Simulation summary

zinc-blende aluminium phosphide, biaxially strained by -0.8% in the (110) plane by PET-OMAD-S (machine-learned potential) -> ΔE vs. the undeformed cell 1.330 meV/atom, avg. in-plane stress (+ = tension) -1.313 GPa
CuReO₄ (copper(I) perrhenate) (space group F4̄3m), spin polarization neglected by r²SCAN -> calculated smallest direct band-gap energy E_g,dir 2.03 eV
Cr₂NbO₅F (space group P1) by r²SCAN+rVV10 -> maximum local moment m_max 2.41 Bohr magnetons, magnetic polarization J 0.00 T, energy change from FM to the most stable non-FM ordering -5 meV per magnetic atom
Li₄HgP₂ (space group R3̄m) by an optimally tuned hybrid (PBE-based, with a spin-orbit correction) -> calculated lowest direct band gap minus fundamental band gap from the optimally tuned hybrid 1.13 eV
K₂LiTlF₆ (space group Fm3̄m) by HSE06 -> calculated energy gap 5.55 eV
Hf₂ZrSe₆ (space group P3̄1m) by r²SCAN, of the electrons alone, at long wavelengths -> index of refraction 3.026, birefringence magnitude 1.086
ScTiN₂ (space group R3̄m) by r²SCAN, from the optical spectrum -> plasma frequency of the Drude term 4.14 eV
GaAlS₃ (space group C2/m) by HSE06+D3 -> atomic volume 18.2 Å³/atom
CdSnSCl₂ (space group Cmcm) by r²SCAN -> atomic volume 25.7 Å³/atom
K2GaNbS4 (space group I-42m) by r²SCAN+rVV10 -> calculated energy gap 1.35 eV
CuFe₂Se₄ (space group Pban) by r²SCAN+rVV10 -> net magnetization 0.00 Bohr magnetons per atom
Na₂HgS₂ (space group I4/mmm) by SevenNet-0 (machine-learned potential) -> ΔH_f -0.77 eV/atom